Computed values

Pb3SnSe3Te (No. 160) was studied in r²SCAN, where its volume of the unit cell (hexagonal axes) equals 727.0 Å³ and its number of formula units Z equals 3.

Within r²SCAN, Ba2MgSn (No. 225) is found to have a volume of the unit cell of 624.3 Å³, a number of formula units Z of 4 and a volume per atom of 39.02 Å³.